First-principles data

RbAgReBr6 [P-31c] was studied in r2SCAN+rVV10, where its unit cell volume (18 atoms) equals 615.8 Å³ and its volume per atom equals 34.21 Å³.

Within r2SCAN+rVV10, NbBrCl3 [C2/m] is found to have a unit cell volume (20 atoms) of 513.0 Å³.

Within SevenNet-l3i5 (machine-learned potential), Pd3Bi2Te2 [R-3m] is found to have a unit cell volume (hexagonal axes) of 481.5 Å³, a number of formula units Z of 3 and a volume per atom of 22.93 Å³.

Within DFT (LDA), ZnCdAl2Br8 [P1] is found to have a unit cell volume of 314.5 Å³ and a number of formula units Z of 1.

Within PET-OMAD-S (machine-learned potential), Ba6Sr2MgCa3 [Imm2] is found to have a unit cell volume (Z = 2) of 1159 Å³.

Ir3Au [R-3m] was studied in DFT (r2SCAN), where its unit cell volume (hexagonal axes) equals 179.5 Å³, its number of atoms in the cell equals 12 and its volume per atom equals 14.96 Å³.

SnGe2SiSe7S [P1] was studied in DFT (PBEsol), where its unit cell volume equals 325.0 Å³, its number of formula units Z equals 1 and its volume per atom equals 27.09 Å³.

Within PET-OMat-S (machine-learned potential), TiTa2NiSi4 [Pmm2] is found to have a unit cell volume of 118.3 Å³, a number of formula units Z of 1 and a volume per atom of 14.79 Å³.

Within DFT (PBEsol), HfRu2Si2 [I4/mmm] is found to have a unit cell volume (10 atoms) of 151.7 Å³.

Al [Ia-3d] was studied in PET-OMat-S (machine-learned potential), where its unit cell volume (16 atoms) equals 379.6 Å³.

IrGa2 [Immm] was studied in MACE-MPA-0 (machine-learned potential), where its unit cell volume (Z = 2) equals 104.6 Å³.

C7H5Br2NO2 [P-1] was studied in r2SCAN+rVV10, where its unit cell volume (34 atoms) equals 401.8 Å³.

Au2GaBi [C2/m] was studied in DFT (r2SCAN), where its unit cell volume equals 173.6 Å³, its number of atoms in the cell equals 8 and its volume per atom equals 21.70 Å³.

Within DFT (PBE), ferroelectric LiNbO3 is found to have a unit cell volume (hexagonal axes, Z = 6) of 325.6 Å³.

V4TaC5 [I4/m] was studied in DFT (PBEsol), where its unit cell volume (20 atoms) equals 185.0 Å³ and its volume per atom equals 9.250 Å³.

PbSi3C4 [Pmm2] was studied in r2SCAN+D3(BJ), where its unit cell volume (Z = 1) equals 94.66 Å³ and its volume per atom equals 11.83 Å³.

In2Al3P2As3 [R3m] was studied in MACE-MPA-0 (machine-learned potential), where its unit cell volume (hexagonal axes) equals 735.6 Å³ and its number of atoms in the cell equals 30.

VZr2S3Se3 [P3m1] was studied in rVV10, where its unit cell volume (Z = 1) equals 206.4 Å³ and its volume per atom equals 22.93 Å³.

Ni3InN [Pm-3m] was studied in DFT (r2SCAN), where its unit cell volume (5 atoms) equals 56.50 Å³.

Within DFT (r2SCAN), CrAlGe [F222] is found to have a unit cell volume (Z = 8) of 347.5 Å³.

Within DFT (r2SCAN), Co4Se3S5 [R3] is found to have a unit cell volume (hexagonal axes) of 545.8 Å³ and a number of formula units Z of 3.

Within DFT (PBEsol), KLaTi2O6 [Pmm2] is found to have a unit cell volume of 117.9 Å³ and a number of formula units Z of 1.

Within DFT (r2SCAN), Ta22TlGa5SnC16 [P3m1] is found to have a unit cell volume of 594.5 Å³, a number of formula units Z of 1 and a volume per atom of 13.21 Å³.

Within DFT (r2SCAN), Zr2N [P-3m1] is found to have a unit cell volume (3 atoms) of 49.08 Å³.